First-principles data

## LaLuNi6Cu4 in P6/mmm, No. 191
DFT-PBEsol results
cell volume per atom: 14 Å³ per atom